* cubic CoY3Sr (Pm-3m, cubic): DFT (r2SCAN) spectral position of the reflectivity minimum 520 nm, reflectivity at the bottom of the spectral dip 47 %
* tetragonal Ga2Au2Y (P4/nmm, tetragonal): DFT (r2SCAN) spectral position of the reflectivity minimum 420 nm, reflectivity at the bottom of the spectral dip 44 %